Task: estimate the DFT (r2SCAN) result for ScZn2In (Cmcm, No. 63).
Answer: distance to the convex hull 56 meV per atom, crystal binding energy relative to isolated atoms 2.67 eV/atom, DOS(E_F) 0.44 per eV per atom, γ_band 4.12 mJ/(mol K²) and mass per unit volume 6.64 g/cm³

Task: estimate the DFT (r2SCAN) result for Er3NiGaS7 (P63, No. 173).
Answer: S_vib(50 K) 40 J/(mol K), S_vib(100 K) 120 J/(mol K), S_vib(200 K) 265 J/(mol K), S_vib(298 K) 370 J/(mol K), S_vib(600 K) 569 J/(mol K) and S_vib(1000 K) 720 J/(mol K)

Q: What does DFT (r2SCAN) give for Ag6ZnSn (P-1, No. 2)?
A: The distance to the convex hull is 79 meV per atom, the crystal binding energy relative to isolated atoms is 2.68 eV/atom, the DOS(E_F) is 0.25 per eV per atom, the γ_band is 4.72 mJ/(mol K²), the mass per unit volume is 9.38 g/cm³ and the spin-orbit-corrected formation energy per atom is 0.066 eV/atom.

Q: What does PBEsol+DMFT give for CoNiSnSb (Pmma, No. 51)?
A: The coefficient of the T-linear term in the electronic heat capacity is 6.088 mJ/(mol K²).

Task: estimate the DFT (r2SCAN) result for Pd3Pt (I4/mmm, No. 139).
Answer: distance to the convex hull 4 meV per atom, crystal binding energy relative to isolated atoms 4.52 eV/atom, DOS(E_F) 1.17 per eV per atom, γ_band 11.04 mJ/(mol K²), mass per unit volume 14.2 g/cm³ and spin-orbit-corrected formation energy per atom -0.026 eV/atom

Q: What does PET-MAD, harmonic, on a structure that the potential relaxed and DFT didn't give for SrAlSbO4 (P-1, No. 2)?
A: The upper-to-lower edge frequency ratio of the lowest phonon band gap (machine-learning potential, 1 if no gap) is 1, the zero-point energy from a machine-learned potential is 65.4 meV per atom and the S_vib (298 K, MLIP) is 151.9 J/(mol K).

Q: What does DFT (r2SCAN) give for Ni3RhAl4 (P4/mmm, No. 123)?
A: The S_vib(50 K) is 9.6 J/(mol K), the S_vib(100 K) is 48.0 J/(mol K), the S_vib(200 K) is 134.4 J/(mol K), the S_vib(298 K) is 200.8 J/(mol K), the S_vib(600 K) is 332.0 J/(mol K) and the S_vib(1000 K) is 432.0 J/(mol K).

Task: estimate the DFT (r2SCAN) result for SrMg2Ni2 (I4/mmm, No. 139).
Answer: distance to the convex hull 127 meV per atom, crystal binding energy relative to isolated atoms 2.91 eV/atom, DOS(E_F) 0.51 per eV per atom, γ_band 5.95 mJ/(mol K²) and mass per unit volume 4.17 g/cm³